{"formula": "gamma-Ge3N4", "sg": "Fd-3m", "case": "As_Ge, site 16d at 0.5 0.5 0.5, in equilibrium with the phases into which the crystal would decompose", "xc": "r²SCAN with HSE06 band edges", "ΔEf(q = +1) with the Fermi energy at the VBM [eV]": -0.37, "ΔEf(q = -1) with the Fermi energy at the VBM [eV]": 6.08}
{"formula": "monoclinic GeSiS3", "sg": "P2_1/c", "case": "S_Ge, in the growth that favours it most", "xc": "r²SCAN+rVV10 with HSE06 band edges", "remark": "further charges may be stable", "ΔEf(q = +2) with the Fermi energy at the VBM [eV]": 1.66, "ΔEf(q = +1) with the Fermi energy at the VBM [eV]": 1.84, "ΔEf(q = 0) with the Fermi energy at the VBM [eV]": 1.86, "ΔEf(q = -1) with the Fermi energy at the VBM [eV]": 3.65, "ΔEf(q = -2) with the Fermi energy at the VBM [eV]": 5.17, "ΔEf(q = -3) with the Fermi energy at the VBM [eV]": 7.02}
{"formula": "orthorhombic CdP2", "case": "Si_P, site 4a at 0.12 0.44 0.35, in the growth that favours it most", "xc": "r²SCAN with HSE06 band edges", "ΔEf(q = +1) with the Fermi energy at the VBM [eV]": 1.49, "ΔEf(q = 0) with the Fermi energy at the VBM [eV]": 1.56, "ΔEf(q = -1) with the Fermi energy at the VBM [eV]": 2.23}
{"formula": "MgBe2Te3", "sg": "Cc", "case": "F on Te's site, site 4a at 0.36 0.4 0.1, in the growth that favours it most", "xc": "r²SCAN+rVV10 with HSE06 band edges", "ΔEf(q = +1) with the Fermi energy at the VBM [eV]": 0.61, "ΔEf(q = 0) with the Fermi energy at the VBM [eV]": 2.56, "ΔEf(q = -1) with the Fermi energy at the VBM [eV]": 4.32}